DFT results

tetragonal Ce3 O8 Zr1 (P4/mmm)
functional: DFT-r2SCAN
unit cell volume: 153.1 Å³
number of atoms in the cell: 12

B20 NiSi
functional: DFT (LDA)
cell volume: 87.58 Å³
number of formula units Z: 4

rhombohedral Cd4 S1 Sn1 Te4 (R-3m)
functional: PET-OMAD-S (machine-learned potential)
unit-cell volume (hexagonal axes): 782.4 Å³
number of atoms in the cell: 30
volume per atom: 26.08 Å³

TaHfWC3 (I4mm)
functional: PET-OMAD-S (machine-learned potential)
conventional cell volume (Z = 2): 132.8 Å³

FeCo8 (C2/m)
functional: DFT-r2SCAN
unit cell volume: 196.8 Å³
number of atoms in the cell: 18

rhombohedral Au1 Cl4 In1 (R-3m)
functional: PBE+D3(BJ)
unit-cell volume (hexagonal axes, Z = 3): 448.0 Å³

tetragonal Al3 Cu2 Rh1 (P4/mmm)
functional: DFT-r2SCAN
unit cell volume (Z = 1): 78.26 Å³

stannite Cu2HgGeS4
functional: DFT-PBE
unit cell volume (16 atoms): 332.0 Å³
volume per atom: 20.75 Å³

rhombohedral In1 Lu1 O3 (R32)
functional: MACE-MPA-0+D3(BJ) (machine-learned potential)
conventional cell volume (hexagonal axes): 398.0 Å³
number of formula units Z: 6

B2 ScRu (Pm-3m)
functional: DFT-r2SCAN
unit cell volume (2 atoms): 32.66 Å³

trigonal Al7 P5 Se3 (P3m1)
functional: r²SCAN+rVV10
cell volume: 326.7 Å³
number of atoms in the cell: 15

monoclinic La1 P2 V1 (Cm)
functional: r²SCAN+rVV10
conventional cell volume (Z = 38): 3168 Å³

ulexite (NaCaB5O6(OH)6·5H2O)
functional: HSEsol
unit cell volume (80 atoms): 652.8 Å³
volume per atom: 8.160 Å³

monoclinic Br6 Cl2 Mo1 (P21/m)
functional: DFT-r2SCAN
volume of the unit cell: 588.8 Å³
number of atoms in the cell: 18

tetragonal Ag2 Hf1 (I4/mmm)
functional: DFT-r2SCAN
cell volume V (6 atoms): 110.5 Å³

CO2-I
functional: MACE-MPA-0+D3(BJ) (machine-learned potential)
conventional cell volume (12 atoms): 208.0 Å³